formula & space group & functional & result \\
\hline
hexagonal stannic sulfide & P6$_3$/mmc, no. 194 & rev-vdW-DF2 & volume of the conventional unit cell (6 atoms) 134.9 Å³ \\
monoclinic Pt$_5$RhBa$_{12}$ & C2/m, no. 12 & r2SCAN+rVV10 & volume of the conventional unit cell (Z = 2) 1578 Å³; volume per atom 43.82 Å³ \\